r²SCAN run on orthorhombic Ni2RuPt3 (space group Cmmm) finished: EFG Vzz (Ru) = 1.48 ×10²¹ V/m², magnitude of the Ru quadrupole coupling constant = 16.5 MHz, highest Ru NQR frequency = 4.72 MHz
HSE run on monoclinic Li4MnFeO6 (space group C2) finished: calculated band gap Eg = 1.7 eV